Calculated properties

formula & symmetry & functional & result \\
\hline
triclinic NiInHfS$_3$ & P$\bar{1}$ & r²SCAN & Ni 3d partial density of states at the Fermi level per eV per Ni atom 0.64; In 5s partial density of states at the Fermi level per eV per In atom 0.025; In 5p partial density of states at the Fermi level per eV per In atom 0.032; Hf 5d partial density of states at the Fermi level per eV per Hf atom 0.071; S 3p partial density of states at the Fermi level per eV per S atom 0.10 \\
orthorhombic La$_2$Pt$_9$In & Cmmm & r²SCAN & La 5d partial density of states at the Fermi level per eV per La atom 0.33; La 4f partial density of states at the Fermi level per eV per La atom 0.053; Pt 5d partial density of states at the Fermi level per eV per Pt atom 0.44; In 5s partial density of states at the Fermi level per eV per In atom 0.061; In 5p partial density of states at the Fermi level per eV per In atom 0.35 \\
rhombohedral Sr$_2$Pd$_6$Si & R$\bar{3}$m & r²SCAN & Sr 4d partial density of states at the Fermi level per eV per Sr atom 0.14; Pd 4d partial density of states at the Fermi level per eV per Pd atom 0.13; Si 3p partial density of states at the Fermi level per eV per Si atom 0.46 \\
tetragonal Ta$_3$Ru$_2$ & P4/mmm & r²SCAN & Ta 5d partial density of states at the Fermi level per eV per Ta atom 0.74; Ru 4d partial density of states at the Fermi level per eV per Ru atom 0.71 \\